First-principles data

According to HSE06, CoPb2TeO6 (R-3) has a unit cell volume (hexagonal axes) of 386.1 Å³ and a number of atoms in the cell of 30.

According to r²SCAN+rVV10, GeSb4Te4 (P-3m1) has a unit cell volume of 277.5 Å³ and a number of formula units Z of 1.

At the PBEsol level, O3-type sodium chromium disulfide shows a unit cell volume (hexagonal axes) of 208.6 Å³ and a number of atoms in the cell of 12.

According to PBE, Pt4Ir2Zr2B (I4/mmm) has a unit cell volume (18 atoms) of 279.5 Å³.

At the PBEsol level, YNi2P2 (Fddd) shows a unit cell volume of 582.1 Å³ and a number of atoms in the cell of 40.

According to r2SCAN, ordered Sr0.5Ba0.5F2 (R-3m) has a unit cell volume (hexagonal axes, 18 atoms) of 323.4 Å³ and a volume per atom of 17.97 Å³.

At the r2SCAN level, ε-Ti2N (P42/mnm) shows a unit cell volume (Z = 2) of 74.10 Å³ and a volume per atom of 12.35 Å³.

At the SevenNet-0 (machine-learned potential) level, brownmillerite-type In2Sr2O5 shows a unit cell volume (Z = 4) of 581.6 Å³.

According to r2SCAN, titanium aluminum carbide 312 MAX phase has a unit cell volume (12 atoms) of 152.0 Å³ and a volume per atom of 12.67 Å³.

According to SCAN, Ga3InN4 (Pm) has a unit cell volume of 98.96 Å³, a number of formula units Z of 1 and a volume per atom of 12.37 Å³.

At the r2SCAN level, VTi2ScB8 (Fmmm) shows a unit cell volume of 414.7 Å³, a number of formula units Z of 4 and a volume per atom of 8.640 Å³.

According to r²SCAN+rVV10, InSbTe3 (P2_1/m) has a unit cell volume (10 atoms) of 321.9 Å³.

At the PBE level, Sn3Sb4 (P63/m) shows a unit cell volume of 560.1 Å³ and a number of atoms in the cell of 14.

According to PBEsol, FeSi2 (iron disilicide) (P6/mmm) has a unit cell volume of 37.86 Å³ and a number of atoms in the cell of 3.

At the EAM (force field) level, Cu3Pt (Pm-3m) shows a unit cell volume of 47.19 Å³, a number of formula units Z of 1 and a volume per atom of 11.80 Å³.

At the PBEsol level, ordered CdSe0.5Te0.5 (R3m) shows a unit cell volume (hexagonal axes, 12 atoms) of 373.9 Å³.

According to r²SCAN+U, NiB2O4 (C2/c) has a unit cell volume (Z = 4) of 214.8 Å³.

According to PBEsol, AuRbO2 (Cmcm) has a unit cell volume (Z = 4) of 344.6 Å³.

According to r2SCAN, ordered Na2InP0.5Sb0.5 (Amm2) has a unit cell volume (16 atoms) of 418.5 Å³ and a volume per atom of 26.16 Å³.

According to PET-OMAD-S (machine-learned potential), Al2BAs3 (P3m1) has a unit cell volume of 118.8 Å³ and a number of atoms in the cell of 6.

At the PBE level, B2CoNi (P4/mmm) shows a unit cell volume (4 atoms) of 31.36 Å³.

At the r2SCAN level, Sn4Ni2Y3 (C2/m) shows a unit cell volume (18 atoms) of 421.0 Å³.

At the HSE06 level, Au5V (P2/m) shows a unit cell volume of 104.5 Å³ and a number of atoms in the cell of 6.

At the r2SCAN level, cubic cesium cadmium chloride (Pm-3m) shows a unit cell volume of 145.9 Å³ and a number of formula units Z of 1.